First-principles data

Compound  Symmetry  Method  Result
BaV2O2F8  P-1  r2SCAN + SOC  valence spin splitting 0.00 meV; valence spin splitting coefficient α 0.00 eV Å; conduction spin splitting 0.00 meV; conduction spin splitting coefficient α 0.00 eV Å
magnesium boron nitride (Mg3BN3)  P4/mmm  r2SCAN + SOC  valence spin splitting 0.00 meV; valence spin splitting coefficient α 0.00 eV Å; conduction spin splitting 0.00 meV; conduction spin splitting coefficient α 0.00 eV Å
C4H12O10Sr  P-1  r2SCAN + SOC  valence spin splitting 0.00 meV; valence spin splitting coefficient α 0.00 eV Å; conduction spin splitting 0.00 meV; conduction spin splitting coefficient α 0.00 eV Å
C16H11N4O3Re  P-1  r2SCAN + SOC  valence spin splitting 0.00 meV; valence spin splitting coefficient α 0.00 eV Å; conduction spin splitting 0.00 meV; conduction spin splitting coefficient α 0.00 eV Å
calcium iron hydride (Ca2FeH6)  Fm-3m  r2SCAN + SOC  valence spin splitting 0.00 meV; valence spin splitting coefficient α 0.00 eV Å; conduction spin splitting 0.00 meV; conduction spin splitting coefficient α 0.00 eV Å
CsKCa2Sb2  P4mm  r2SCAN + SOC  valence spin splitting 52 meV; valence spin splitting coefficient α 0.28 eV Å; conduction spin splitting 0.00 meV
Sn3(P2O7)2  P2_1/c  r2SCAN + SOC  valence spin splitting 0.00 meV; valence spin splitting coefficient α 0.00 eV Å; conduction spin splitting 0.00 meV; conduction spin splitting coefficient α 0.00 eV Å
CsKLiBr3  Cmcm  r2SCAN + SOC  valence spin splitting 0.00 meV; valence spin splitting coefficient α 0.00 eV Å; conduction spin splitting 0.00 meV; conduction spin splitting coefficient α 0.00 eV Å
Na5InCl8  Cmmm  r2SCAN + SOC  valence spin splitting 0.00 meV; valence spin splitting coefficient α 0.00 eV Å; conduction spin splitting 0.00 meV; conduction spin splitting coefficient α 0.00 eV Å
C10H8Cl4N2Zn  P-1  r2SCAN + SOC  valence spin splitting 0.00 meV; valence spin splitting coefficient α 0.00 eV Å; conduction spin splitting 0.00 meV; conduction spin splitting coefficient α 0.00 eV Å
ULMOF-2 (dilithium biphenyldicarboxylate)  -  r2SCAN + SOC  valence spin splitting 0.00 meV; valence spin splitting coefficient α 0.00 eV Å; conduction spin splitting 0.00 meV; conduction spin splitting coefficient α 0.00 eV Å
C2H12N2O16S3U2  P1  r2SCAN + SOC  valence spin splitting 18 meV; valence spin splitting coefficient α 0.11 eV Å; conduction spin splitting 2 meV
Na3ZrF7  Cm  r2SCAN + SOC  valence spin splitting 0.00 meV; conduction spin splitting 0.00 meV
BiClF8  P-1  r2SCAN + SOC  valence spin splitting 0.00 meV; valence spin splitting coefficient α 0.00 eV Å; conduction spin splitting 0.00 meV; conduction spin splitting coefficient α 0.00 eV Å
Cs2SnI2Br4  I4/mmm  r2SCAN + SOC  valence spin splitting 0.00 meV; valence spin splitting coefficient α 0.00 eV Å; conduction spin splitting 0.00 meV; conduction spin splitting coefficient α 0.00 eV Å
Rb4InAsCl12  P4/mmm  r2SCAN + SOC  valence spin splitting 0.00 meV; valence spin splitting coefficient α 0.00 eV Å; conduction spin splitting 0.00 meV; conduction spin splitting coefficient α 0.00 eV Å